First-principles data

## orthorhombic IrPdGe₂ (Pmc2₁)
DFT (r2SCAN) results
density of states N(E) averaged over approximately E_F ± 0.2 eV: 0.167 states/eV per atom